{"compound": "Ni2InSbO6", "space_group": "#146", "method": "r²SCAN+U and HSE06", "remark": "signs depend on the cell's orientation", "piezoelectric strain coefficient (d11) [pC/N]": -1.5, "piezoelectric strain coefficient (d14) [pC/N]": 0.3, "piezoelectric strain coefficient (d15) [pC/N]": 3.0, "piezoelectric strain coefficient (d22) [pC/N]": 0.9, "piezoelectric strain coefficient (d31) [pC/N]": 0.7, "piezoelectric strain coefficient (d33) [pC/N]": -2.6}
{"compound": "MgGa2TiO6", "space_group": "R3", "method": "r²SCAN", "remark": "signs depend on the cell's orientation", "piezoelectric strain coefficient (d11) [pC/N]": -5.2, "piezoelectric strain coefficient (d14) [pC/N]": 8.8, "piezoelectric strain coefficient (d15) [pC/N]": -0.8, "piezoelectric strain coefficient (d22) [pC/N]": -0.6, "piezoelectric strain coefficient (d31) [pC/N]": 0.3, "piezoelectric strain coefficient (d33) [pC/N]": 0.0}
{"compound": "Al3O3(PO4)", "space_group": "R3m", "method": "r²SCAN", "remark": "signs depend on the cell's orientation", "piezoelectric strain coefficient (d15) [pC/N]": 5.0, "piezoelectric strain coefficient (d22) [pC/N]": 2.6, "piezoelectric strain coefficient (d31) [pC/N]": 0.8, "piezoelectric strain coefficient (d33) [pC/N]": 0.5}
{"compound": "CrTiO3", "space_group": "#1", "method": "r²SCAN+U and HSE06", "remark": "signs depend on the cell's orientation", "piezoelectric strain coefficient (d21) [pC/N]": -1.2, "piezoelectric strain coefficient (d22) [pC/N]": -1.1, "piezoelectric strain coefficient (d23) [pC/N]": 1.6, "piezoelectric strain coefficient (d24) [pC/N]": 1.4, "piezoelectric strain coefficient (d25) [pC/N]": -4.6, "piezoelectric strain coefficient (d26) [pC/N]": -0.9}
{"compound": "LaPtSbO6", "space_group": "#149", "method": "r²SCAN", "remark": "signs depend on the cell's orientation", "piezoelectric strain coefficient (d14) [pC/N]": 4.9, "piezoelectric strain coefficient (d22) [pC/N]": -3.7}
{"compound": "Ga4SbAs3", "space_group": "#215", "method": "r²SCAN+rVV10 and r²SCAN", "remark": "signs depend on the cell's orientation", "piezoelectric strain coefficient (d14) [pC/N]": 4.4}
{"compound": "Ga3AlN4", "space_group": "#6", "method": "r²SCAN", "remark": "signs depend on the cell's orientation", "piezoelectric strain coefficient (d11) [pC/N]": 2.9, "piezoelectric strain coefficient (d12) [pC/N]": -1.5, "piezoelectric strain coefficient (d13) [pC/N]": -1.4, "piezoelectric strain coefficient (d15) [pC/N]": 0.0, "piezoelectric strain coefficient (d24) [pC/N]": 0.3, "piezoelectric strain coefficient (d26) [pC/N]": -3.0}
{"compound": "LaIrSbO6", "space_group": "#149", "method": "PBEsol+U", "remark": "signs depend on the cell's orientation", "piezoelectric strain coefficient (d14) [pC/N]": 5.0, "piezoelectric strain coefficient (d22) [pC/N]": -3.4}
{"compound": "MgInAlS4", "space_group": "#82", "method": "r²SCAN", "remark": "signs depend on the cell's orientation", "piezoelectric strain coefficient (d14) [pC/N]": 8.3, "piezoelectric strain coefficient (d15) [pC/N]": 0.4, "piezoelectric strain coefficient (d31) [pC/N]": 0.1, "piezoelectric strain coefficient (d36) [pC/N]": 11.4}
{"compound": "HgAl2S4", "space_group": "I-4", "method": "r²SCAN", "remark": "signs depend on the cell's orientation", "piezoelectric strain coefficient (d14) [pC/N]": 10.4, "piezoelectric strain coefficient (d15) [pC/N]": -6.4, "piezoelectric strain coefficient (d31) [pC/N]": -4.8, "piezoelectric strain coefficient (d36) [pC/N]": 7.9}
{"compound": "HfTe5", "space_group": "Cm", "method": "r²SCAN+rVV10 and r²SCAN", "remark": "signs depend on the cell's orientation", "piezoelectric strain coefficient (d31) [pC/N]": 7.5, "piezoelectric strain coefficient (d32) [pC/N]": -1.2, "piezoelectric strain coefficient (d33) [pC/N]": 5.4, "piezoelectric strain coefficient (d35) [pC/N]": -15.7}
{"compound": "MnV(P2O7)2", "space_group": "#1", "method": "r²SCAN+U and HSE06", "remark": "signs depend on the cell's orientation", "piezoelectric strain coefficient (d11) [pC/N]": -0.9, "piezoelectric strain coefficient (d12) [pC/N]": 3.6, "piezoelectric strain coefficient (d13) [pC/N]": -1.8, "piezoelectric strain coefficient (d14) [pC/N]": -1.2, "piezoelectric strain coefficient (d15) [pC/N]": 3.2, "piezoelectric strain coefficient (d16) [pC/N]": 5.4}
{"compound": "Li2EuGeS4", "space_group": "#121", "method": "r²SCAN and HSE06", "remark": "signs depend on the cell's orientation", "piezoelectric strain coefficient (d14) [pC/N]": -0.2, "piezoelectric strain coefficient (d36) [pC/N]": -14.4}
{"compound": "SrLaZnRuO6", "space_group": "#7", "method": "r²SCAN and HSE06", "remark": "signs depend on the cell's orientation", "piezoelectric strain coefficient (d31) [pC/N]": -1.1, "piezoelectric strain coefficient (d32) [pC/N]": 0.4, "piezoelectric strain coefficient (d33) [pC/N]": 1.2, "piezoelectric strain coefficient (d35) [pC/N]": -1.0}
{"compound": "CaMgNiH4", "space_group": "#198", "method": "r²SCAN", "remark": "signs depend on the cell's orientation", "piezoelectric strain coefficient (d14) [pC/N]": -16.1}
{"compound": "Ca2CrVO7", "space_group": "#8", "method": "r²SCAN+U and HSE06", "remark": "signs depend on the cell's orientation", "piezoelectric strain coefficient (d11) [pC/N]": 3.9, "piezoelectric strain coefficient (d12) [pC/N]": -0.9, "piezoelectric strain coefficient (d13) [pC/N]": -2.1, "piezoelectric strain coefficient (d15) [pC/N]": -3.1, "piezoelectric strain coefficient (d24) [pC/N]": 11.0, "piezoelectric strain coefficient (d26) [pC/N]": -8.0}